With PBEsol, we obtain for Zn4Se3Te [Cm, #8] a mean atomic volume of 24 Å3/atom.